r2SCAN+rVV10 predicts that AgBi5S8 (F-43m) has a field gradient Vzz (Ag) of 0.00 ×10²¹ V/m².